First-principles data

At the r²SCAN+rVV10 level, ZnSnSbAs [Cc] shows a unit cell volume (Z = 4) of 445.9 Å³.
At the AM05 level, HfO$_{8}$Ti$_{3}$ [P$\bar{4}$m2, tetragonal] shows a unit cell volume of 120.0 Å³ and a number of atoms in the cell of 12.
At the vdW-DF3-opt2 level, ClCs$_{2}$ [P4/mmm, tetragonal] shows a unit cell volume of 537.8 Å³, a number of atoms in the cell of 9 and a volume per atom of 59.75 Å³.
According to r²SCAN, GeO$_{4}$Ta [C2/c, monoclinic] has a unit cell volume (Z = 8) of 558.7 Å³.
According to r²SCAN, Ga$_{2}$Ni$_{5}$Rh [Pbam, orthorhombic] has a unit cell volume of 186.1 Å³ and a number of formula units Z of 2.
At the PET-OMAD-S (machine-learned potential) level, HfNbSi$_{8}$Ti$_{2}$ [Pm, monoclinic] shows a unit cell volume of 174.9 Å³ and a number of atoms in the cell of 12.
According to PET-OMat-S (machine-learned potential), Ge$_{2}$Sb$_{2}$SeTe$_{4}$ [Cm, monoclinic] has a unit cell volume (18 atoms) of 568.9 Å³.
According to BEEF-vdW, HfSnSi2CGe3 [Cm] has a unit cell volume (16 atoms) of 332.0 Å³ and a volume per atom of 20.75 Å³.
According to DFT-LDA, InB4NP4 [R3m] has a unit cell volume (hexagonal axes, Z = 3) of 365.3 Å³.
According to r²SCAN, CoSbSe [Pmn2$_{1}$, orthorhombic] has a unit cell volume (6 atoms) of 111.4 Å³.
At the r²SCAN level, thorium disilicide [P6/mmm, hexagonal] shows a unit cell volume of 61.23 Å³ and a number of atoms in the cell of 3.
At the SevenNet-0 (machine-learned potential) level, LiCSe2 [P21/c] (remark: doubtful: it relaxed to a cell whose proportions differ from the given one's by over 8%) shows a unit cell volume (Z = 4) of 316.3 Å³.
At the r²SCAN level, molybdenum(IV) selenide [Pa$\bar{3}$, cubic] shows a unit cell volume (Z = 4) of 250.0 Å³ and a volume per atom of 20.83 Å³.
According to r²SCAN, RhScZn [P$\bar{6}$2m, hexagonal] has a unit cell volume (Z = 3) of 146.3 Å³.
According to CHGNet 0.3.0 (machine-learned potential), Co$_{5}$Fe$_{6}$Ni [Cmmm, orthorhombic] (remark: doubtful: it relaxed to a cell whose proportions differ from the given one's by over 8%) has a unit cell volume (Z = 2) of 273.1 Å³.
At the PET-MAD-S 1.6 (machine-learned potential) level, C$_{2}$HfZr [P4/mmm, tetragonal] shows a unit cell volume of 51.33 Å³ and a number of formula units Z of 1.
According to r²SCAN+rVV10, Na3Ag2Cl6 [R-3m] has a unit cell volume (hexagonal axes, 33 atoms) of 722.0 Å³.
At the r²SCAN level, Zr3Sn2C2 [P-3m1] shows a unit cell volume of 125.3 Å³ and a number of formula units Z of 1.
At the r²SCAN level, Bi$_{7}$Li$_{3}$S$_{12}$ [C2/m, monoclinic] shows a unit cell volume of 1052 Å³ and a number of atoms in the cell of 44.
At the PET-OMAD-S (machine-learned potential) level, ordered In0.5Ga0.25Al0.25Sb0.25P0.75 [Pm, monoclinic] shows a unit cell volume of 197.2 Å³, a number of atoms in the cell of 8 and a volume per atom of 24.64 Å³.
At the HSE level, B$_{3}$LuO$_{9}$Sr$_{3}$ [P6$_{3}$, hexagonal] shows a unit cell volume (Z = 2) of 413.1 Å³.
At the BEEF-vdW level, AgAuBr$_{6}$ [R$\bar{3}$, rhombohedral] shows a unit cell volume (hexagonal axes, Z = 3) of 748.8 Å³ and a volume per atom of 31.20 Å³.
According to GGA-PBEsol, PdPtGeSi [Pmn21] has a unit cell volume (Z = 2) of 122.8 Å³ and a volume per atom of 15.35 Å³.
According to r²SCAN+rVV10, GdH$_{6}$Na$_{3}$ [P2$_{1}$/c, monoclinic] has a unit cell volume (20 atoms) of 295.6 Å³ and a volume per atom of 14.78 Å³.